Calculated properties

formula; space group; system; functional; adsorption energy of oxygen from HSE06 with the D4 dispersion correction [eV]; adsorption energy of sulfur from HSE06 with the D4 dispersion correction [eV]; HSE06-D4 adsorption energy of O relative to that of S [eV]
Cd6ZnSb2Te4; P21/c; (016) surface; the study of adsorption in HSE06+D4 (starting from r2SCAN+rVV10's structures); 1.28; -0.38; 1.66